Compound & Space group & Functional & Remark & Magnetic moment [μB per formula unit] \\
\hline
MnRh2S4 & Fd-3m & r2SCAN meta-GGA & - & 0.00 \\
Fe₂Co₂PtNi & P4/mmm & HSE06 hybrid DFT & another spin order may be lower & 11.70 \\
ScWO₃ & R3c & r²SCAN+U & - & 0.00 \\
BeAl₄B₂O₁₀ & P1̄ & r2SCAN meta-GGA & - & 0.00 \\
LuIr2Ge2 & I4/mmm & r2SCAN meta-GGA & - & 0.00 \\
CrCo₅ & Amm2 & mBEEF & doubtful & 5.40 \\
Sr2ScIrO6 & C2/m & r2SCAN meta-GGA & - & 2.0 \\
Sc3Tc & Fm-3m & r2SCAN meta-GGA & - & 0.00 \\
GeSi2O6 & P212121 & r2SCAN meta-GGA & - & 0.00 \\
Hf₁₀B₃Te₆ & R3̄m & r²SCAN+rVV10 & - & 0.00 \\
OsBeSi & P4/nmm & r2SCAN meta-GGA & - & 0.00 \\
SrIrAl4 & Pmma & r2SCAN meta-GGA & - & 0.00 \\
FeCo2Ni2 & R3m & DFT-LDA & another spin order may be lower & 6.90 \\
Ti₂Fe₃Si & P6₃/mmc & r2SCAN meta-GGA & - & 4.04 \\
Sr₂Al₂SiO₇ & P2₁ & r²SCAN+rVV10 & - & 0.00 \\
Ba2LuO3(O2) & C2/m & r2SCAN meta-GGA & the magnetic order is undecided & 1.00 \\
Ca₂Co₂O₅ & P4/mmm & DFT (PBEsol) & not the ground state; doubtful & 2.93 \\
LiEuAs & Pnma & PBE+U & - & 7.00 \\
germanium disulphide (GeS₂) & Pm & r²SCAN+rVV10 & - & 0.00 \\
barium monoferrite (BaFe₂O₄) & Ama2 & PBE+U & - & 0.00 \\
W₂Si₃As₃S₄ & P312 & r²SCAN+D4 & - & 0.00 \\
Ba₂MgB₂S₆ & R3̄m & HSE06 hybrid DFT & - & 0.00 \\
FePtCu & Imm2 & r2SCAN meta-GGA & - & 3.53 \\
LiMnSb & P4/nmm & r2SCAN meta-GGA & - & 0.00 \\